DFT (r2SCAN) gives orthorhombic Co3B (tricobalt boride) (Pnma) a net magnetic moment of 4.25 μB per formula unit.
DFT (r2SCAN) predicts that monoclinic CuLi4NaAs2 (Cc) has a net magnetic moment of 0.00 μB per formula unit.
r2SCAN+rVV10 gives hexagonal AlSc2 (P6_3/mmc) a net magnetic moment of 0.77 μB per formula unit.
DFT (r2SCAN) predicts that BaPbTc2O6 (Pmc21) has a net magnetic moment of 0.00 μB per formula unit.